DFT (r2SCAN) predicts that the molybdenum indium silicide Mo24InSi7 [Im-3] has a M_tot per f.u. of 0.00 μB.
PBE+U predicts that the rubidium cobalt tin oxide RbCoSn3O8 [Cm] has a net magnetic moment of 0.00 μB/formula unit.